First-principles data

1. MnGa2O4 (manganese gallate) (I-4, No. 82): hybrid DFT (HSE06) unit cell volume (14 atoms) 191.3 Å³
2. HgF2 (mercuric fluoride) (Fm-3m, No. 225): hybrid DFT (HSE06) unit cell volume (12 atoms) 172.4 Å³
3. Mg14GeO13 (R-3m, No. 166): DFT (r2SCAN) volume of the conventional unit cell (hexagonal axes, 84 atoms) 830.8 Å³, volume per atom 9.890 Å³
4. TiSnPtSe6 (P312, No. 149): r²SCAN+rVV10 unit cell volume (9 atoms) 218.0 Å³, volume per atom 24.22 Å³
5. Lu2ZnSi2 (Immm, No. 71): DFT (r2SCAN) volume of the unit cell 187.6 Å³, number of atoms in the cell 10
6. HfTa2B7 (C2/m, No. 12): DFT (r2SCAN) unit cell volume 364.4 Å³, number of atoms in the cell 40
7. Ag2HgSnSeS3 (Cm): hybrid DFT (HSE06) volume of the unit cell (Z = 2) 411.4 Å³
8. huntite-type PrGa3(BO3)4: DFT (r2SCAN) volume of the unit cell (hexagonal axes) 591.0 Å³, number of atoms in the cell 60